Computed values

Crystal, Space group, Functional, Remark, Result
tetragonal TlKTe2, I4/mcm, r2SCAN+D3(BJ), -, calculated bandgap energy 0.22 eV
Mn2Ga, Pnma, DFT-r2SCAN, "metallic, and in good metals electrons carry most of the heat", "Pugh's ductility index (B/G) 1.44; vl 4.63 km s⁻¹; transverse sound velocity 2.78 km s⁻¹; average speed of sound 3.07 km s⁻¹; T_Debye 376 K; κph,min 0.96 W/mK"
CsCl-type ruthenium monosilicide, -, HSE06+SOC, -, intrinsic carrier concentration at 300 K 1.7e+21 cm^-3; intrinsic carrier concentration at 600 K 1.8e+21 cm^-3; intrinsic carrier concentration at 900 K 1.8e+21 cm^-3
orthorhombic ZnBaOTe, Cmcm, r2SCAN+rVV10, -, Ba-site Vzz 7.74 ×10²¹ V/m²; ηQ(Ba) 0.50; magnitude of the Ba quadrupole coupling constant 44.2 MHz; frequency of the uppermost Ba NQR line 23.0 MHz; Zn-site Vzz 1.93 ×10²¹ V/m²; ηQ(Zn) 0.66